DFT results

With DFT-r2SCAN, we obtain for Ca2Au3Ga2 [C2/m] a number of electrons in occupied 5d states per Au atom of 9.7, a mean energy of the filled gold 5d states measured from the Fermi level of -4.95 eV, a number of electrons in occupied 4s states per Ga atom of 1.5, a mean energy of the filled gallium 4s states measured from the Fermi level of -6.34 eV, a number of electrons in occupied 4p states per Ga atom of 2.8 and a mean energy of the filled gallium 4p states measured from the Fermi level of -2.86 eV. With r2SCAN+rVV10, we obtain for K3Ce3PuS8 [R-3m] a number of electrons in occupied 3p states per K atom of 6.0, a mean energy of the filled potassium 3p states measured from the Fermi level of -13.99 eV, a number of electrons in occupied 5d states per Ce atom of 1.8, a number of electrons in occupied 4f states per Ce atom of 1.1, a mean energy of the filled cerium 4f states measured from the Fermi level of -0.60 eV and a number of electrons in occupied 6d states per Pu atom of 2.1. Calculations on Ba2PtBi6 [P-3m1] with r2SCAN+rVV10 yield a number of electrons in occupied 6p states per Bi atom of 3.5 and a mean energy of the filled bismuth 6p states measured from the Fermi level of -2.67 eV. Calculations on CaGa2Sb2O7 [R32] with DFT-r2SCAN yield a number of electrons in occupied 4s states per Ga atom of 0.5, a band center ε_4s − E_VBM of occupied Ga states of -5.83 eV, a number of electrons in occupied 4p states per Ga atom of 0.8, a band center ε_4p − E_VBM of occupied Ga states of -3.62 eV, a number of electrons in occupied 5s states per Sb atom of 1.4 and a band center ε_5s − E_VBM of occupied Sb states of -5.82 eV. Calculations on Zr13Ti2 [P-1] with DFT-r2SCAN yield a number of electrons in occupied 4d states per Zr atom of 3.1, a mean energy of the filled zirconium 4d states measured from the Fermi level of -1.54 eV, a number of electrons in occupied 3d states per Ti atom of 2.9 and a mean energy of the filled titanium 3d states measured from the Fermi level of -1.19 eV. With DFT-r2SCAN, we obtain for PdSnSe [Pca2_1] a number of electrons in occupied 4d states per Pd atom of 9.1, a mean energy of the filled palladium 4d states measured from the Fermi level of -3.35 eV, a number of electrons in occupied 5s states per Sn atom of 1.5, a mean energy of the filled tin 5s states measured from the Fermi level of -7.06 eV, a number of electrons in occupied 5p states per Sn atom of 2.2 and a mean energy of the filled tin 5p states measured from the Fermi level of -3.15 eV. With DFT-r2SCAN, we obtain for Sr2Au7Ga2 [C2/m] a number of electrons in occupied 5d states per Au atom of 9.7, a mean energy of the filled gold 5d states measured from the Fermi level of -4.70 eV, a number of electrons in occupied 4s states per Ga atom of 1.5, a mean energy of the filled gallium 4s states measured from the Fermi level of -6.63 eV, a number of electrons in occupied 4p states per Ga atom of 2.6 and a mean energy of the filled gallium 4p states measured from the Fermi level of -3.48 eV. Calculations on C17H18ClNO [P-1] with r2SCAN+rVV10 yield a number of electrons in occupied 2p states per N atom of 3.3, a band center ε_2p − E_VBM of occupied N states of -6.26 eV, a number of electrons in occupied 3p states per Cl atom of 5.1 and a band center ε_3p − E_VBM of occupied Cl states of -3.48 eV. Calculations on CsAcVS4 [P2_1/m] with r2SCAN+rVV10 yield a number of electrons in occupied 5p states per Cs atom of 6.0, a band center ε_5p − E_VBM of occupied Cs states of -8.79 eV, a number of electrons in occupied 6d states per Ac atom of 1.8, a number of electrons in occupied 5f states per Ac atom of 0.4, a band center ε_5f − E_VBM of occupied Ac states of -3.05 eV and a number of electrons in occupied 3d states per V atom of 3.7. With DFT-r2SCAN, we obtain for Fe3Pt12Cu [P4/mmm] a number of electrons in occupied 3d states per Fe atom of 6.4, a mean energy of the filled iron 3d states measured from the Fermi level of -4.19 eV, a number of electrons in occupied 5d states per Pt atom of 9.0, a mean energy of the filled platinum 5d states measured from the Fermi level of -3.64 eV, a number of electrons in occupied 3d states per Cu atom of 9.7 and a mean energy of the filled copper 3d states measured from the Fermi level of -2.24 eV. Calculations on Ta3Nb2W [P2_1/m] with DFT-r2SCAN yield a number of electrons in occupied 5d states per Ta atom of 4.0, a mean energy of the filled tantalum 5d states measured from the Fermi level of -1.80 eV, a number of electrons in occupied 4d states per Nb atom of 4.3, a mean energy of the filled niobium 4d states measured from the Fermi level of -1.80 eV, a number of electrons in occupied 5d states per W atom of 5.0 and a mean energy of the filled tungsten 5d states measured from the Fermi level of -1.99 eV. Calculations on K2CuP2O7 [P-42_1m] with r2SCAN+U yield a number of electrons in occupied 3p states per K atom of 6.0, a band center ε_3p − E_VBM of occupied K states of -10.95 eV, a number of electrons in occupied 3d states per Cu atom of 9.2, a band center ε_3d − E_VBM of occupied Cu states of -3.02 eV, a number of electrons in occupied 3p states per P atom of 1.1 and a band center ε_3p − E_VBM of occupied P states of -5.05 eV. With r2SCAN+rVV10, we obtain for C6H9N2O5P [Cc] a number of electrons in occupied 2p states per O atom of 5.0, a band center ε_2p − E_VBM of occupied O states of -2.60 eV, a number of electrons in occupied 2p states per N atom of 3.8 and a band center ε_2p − E_VBM of occupied N states of -5.45 eV. With DFT-r2SCAN, we obtain for Ba4AgIn [P4/mmm] a number of electrons in occupied 5p states per In atom of 2.9 and a mean energy of the filled indium 5p states measured from the Fermi level of -0.99 eV. With r2SCAN+rVV10, we obtain for C9H6O4Zn [P21/c] a number of electrons in occupied 3d states per Zn atom of 9.9, a band center ε_3d − E_VBM of occupied Zn states of -4.75 eV, a number of electrons in occupied 1s states per H atom of 0.7, a band center ε_1s − E_VBM of occupied H states of -4.96 eV, a number of electrons in occupied 2p states per C atom of 2.6 and a band center ε_2p − E_VBM of occupied C states of -4.66 eV. With DFT-r2SCAN, we obtain for MoNi3Pd3 [P63/m] a number of electrons in occupied 4d states per Mo atom of 5.2, a mean energy of the filled molybdenum 4d states measured from the Fermi level of -3.32 eV, a number of electrons in occupied 3d states per Ni atom of 8.8, a mean energy of the filled nickel 3d states measured from the Fermi level of -1.84 eV, a number of electrons in occupied 4d states per Pd atom of 9.3 and a mean energy of the filled palladium 4d states measured from the Fermi level of -3.41 eV.